Calculated properties

Cu₁₉Li₈Na₂ (space group No. 164) by r2SCAN+rVV10 -> volume of the conventional unit cell (Z = 1) 408.9 Å³
GeSi₃ (space group No. 9) by DFT (r2SCAN) -> cell volume 303.2 Å³, number of formula units Z 4
GaMg₂CuS₄ (space group No. 31) by B3LYP -> unit cell volume 345.3 Å³, number of atoms in the cell 16
ZnMg₂Te₃ (space group No. 36) by r2SCAN+rVV10 -> cell volume 758.6 Å³, number of formula units Z 4, volume per atom 31.61 Å³
Ga₂GeS (space group No. 122) by HSEsol -> unit cell volume (16 atoms) 345.4 Å³
Tl₂K₂Se₃S (space group No. 42) by DFT (LDA) -> unit cell volume 843.3 Å³, number of formula units Z 4
Al₆AgSr (space group No. 123) by HSE12s -> conventional cell volume 166.8 Å³, number of formula units Z 1, volume per atom 20.85 Å³
In₂S₃ (space group No. 55) by rVV10 -> volume of the unit cell (Z = 4) 493.8 Å³